{"compound": "TiSiC2", "space_group": "P-4m2", "method": "PBEsol on HSE06 bands+SOC", "electron mobility at 300 K (along c) [cm²/(V s)]": 1299, "hole mobility at 300 K (mean over directions) [cm²/(V s)]": 178.0, "hole mobility at 300 K (in the basal plane) [cm²/(V s)]": 108.8, "hole mobility at 300 K (along c) [cm²/(V s)]": 316.3, "hole mobility at 300 K (in the strained plane, on average) [cm²/(V s)]": 212.6, "hole mobility at 300 K (normal to the strained plane) [cm²/(V s)]": 108.8}